Simulation summary

Q: What does r²SCAN+rVV10 give for Mg2SnSiP4 (I-4)?
A: The volume of the conventional unit cell (16 atoms) is 363.7 Å³ and the volume per atom is 22.73 Å³.

Q: What does r²SCAN+U give for BiMo2F11 (#72)?
A: The volume of the conventional unit cell (56 atoms) is 807.5 Å³.

Q: What does r²SCAN give for W5RuNi2 (P-4m2)?
A: The volume of the conventional unit cell (8 atoms) is 114.3 Å³.

Q: What does rev-vdW-DF2 give for (P2Cl2)(AsCl3)4 (#2)?
A: The volume of the conventional unit cell (Z = 1) is 612.0 Å³ and the volume per atom is 30.60 Å³.

Q: What does GGA-PBEsol give for Hg5ZnP2BiAs (#38) (remark: doubtful)?
A: The volume of the conventional unit cell (Z = 2) is 494.7 Å³.

Q: What does LDA give for CoNiGe4 (#166)?
A: The volume of the conventional unit cell (hexagonal axes) is 259.7 Å³, the number of formula units Z is 3 and the volume per atom is 14.43 Å³.

Task: estimate the HSE06+D3 result for calcium tantalum oxynitride (#19).
Answer: volume of the conventional unit cell (20 atoms) 238.4 Å³ and volume per atom 11.92 Å³

Q: What does GGA-PBE give for Rb2HfI2Cl4 (I4/mmm)?
A: The volume of the conventional unit cell (18 atoms) is 666.9 Å³ and the volume per atom is 37.05 Å³.

Task: estimate the r²SCAN result for CoSc2VN4 (#63).
Answer: volume of the conventional unit cell (Z = 4) 325.4 Å³

Q: What does TM give for cubic double perovskite barium gadolinium niobate?
A: The volume of the conventional unit cell (Z = 4) is 617.0 Å³.

Task: estimate the r²SCAN result for La2PtZn4Ga3 (#115).
Answer: volume of the conventional unit cell 194.5 Å³, number of atoms in the cell 10 and volume per atom 19.45 Å³

Task: estimate the GGA-PBEsol result for CoIn4 (Pm-3m).
Answer: volume of the conventional unit cell 118.8 Å³ and number of atoms in the cell 5

Q: What does GGA-PBEsol give for Li2CuSn (#216)?
A: The volume of the conventional unit cell (16 atoms) is 240.1 Å³.

Q: What does GGA-PBEsol give for TiMnRhGe (#216)?
A: The volume of the conventional unit cell (16 atoms) is 206.5 Å³.

Task: estimate the r²SCAN result for RhNi2Pt2 (#12).
Answer: volume of the conventional unit cell 133.7 Å³ and number of atoms in the cell 10

Q: What does r²SCAN give for K4AtO5 (#79)?
A: The volume of the conventional unit cell (20 atoms) is 372.2 Å³.

Q: What does r²SCAN give for YScIn6 (#123)?
A: The volume of the conventional unit cell (8 atoms) is 191.9 Å³.

Task: estimate the r²SCAN result for TiWCoPt (#47).
Answer: volume of the conventional unit cell (Z = 1) 55.97 Å³ and volume per atom 13.99 Å³

Task: estimate the r²SCAN result for Ba2CaMnSe4 (#11).
Answer: volume of the conventional unit cell 478.2 Å³ and number of formula units Z 2

Task: estimate the r²SCAN+rVV10 result for Rb2BaPa2S7 (#139).
Answer: volume of the conventional unit cell 736.1 Å³, number of formula units Z 2 and volume per atom 30.67 Å³

Q: What does r²SCAN give for V3Os5CuGe (#160)?
A: The volume of the conventional unit cell (hexagonal axes, 30 atoms) is 402.9 Å³.

Q: What does PET-OMat-S (machine-learned potential) give for RuCo2Ni2Si10 (R3m)?
A: The volume of the conventional unit cell (hexagonal axes) is 605.1 Å³ and the number of formula units Z is 3.

Task: estimate the GGA-PBEsol result for WAu5Pd2 (Fmmm).
Answer: volume of the conventional unit cell 516.3 Å³ and number of atoms in the cell 32

Q: What does HSE06+D3 give for Sr3Ga4O9 (#2)?
A: The volume of the conventional unit cell is 472.3 Å³ and the number of formula units Z is 2.